Computed values

We ran r2SCAN+U on Na2FeRhO6 in P21/c and found that its energy of formation is -1.19 eV per atom.
When monoclinic Cr7Se8 in C2/m is calculated with MACE-MPA-0 (machine-learned potential), the energy of formation is -0.40 eV per atom.
When monoclinic C3H5F5N2O2V2 in P2_1 is calculated with r2SCAN+rVV10, the energy of formation is -1.53 eV per atom.
When Pd4Pt4Ag in I4/mmm is calculated with r2SCAN, the energy of formation is -0.02 eV per atom.
We ran PBEsol on orthorhombic ordered InP0.4Sb0.6 in Imm2 and found that its energy of formation is -0.11 eV per atom.
We ran SevenNet-0 (machine-learned potential) on monoclinic FeGa2AsS3 in Cm (remark: not the ground state) and found that its energy of formation is -0.37 eV per atom.
When monoclinic HgSnPb2Se4 in P2/m is calculated with MS1 (remark: doubtful: it includes the strain energy of another functional's geometry), the energy of formation is -0.33 eV per atom.
We ran LDA on monoclinic ScLa2SbTe6 in Cm and found that its energy of formation is -1.04 eV per atom.
When monoclinic ordered Hf0.25Zr0.25Ti0.5Te2 in P2/m (2 + 2 superlattice) is calculated with r2SCAN-L (remark: doubtful: it includes the strain energy of another functional's geometry), the energy of formation is -0.87 eV per atom.
When monoclinic RhIBr2 in C2/m is calculated with r2SCAN+rVV10, the energy of formation is -0.49 eV per atom.
We ran MS-B86bl on Ru2Te3 in R-3 (remark: doubtful: it includes the strain energy of another functional's geometry) and found that its energy of formation is -0.17 eV per atom.
We ran vdW-DF2 on defect chalcopyrite cadmium gallium selenide and found that its energy of formation is -0.61 eV per atom.
We ran vdW-DF3-opt1 on chalcopyrite Ga0.5Al0.5P and found that its energy of formation is -0.53 eV per atom.
We ran r2SCAN on monoclinic AgFeLa4 in C2/c and found that its energy of formation is -0.01 eV per atom.
When orthorhombic SnCoMg in Pnma is calculated with r2SCAN, the energy of formation is -0.04 eV per atom.
When rhombohedral InYS2 in R-3m is calculated with HSE06, the energy of formation is -1.56 eV per atom.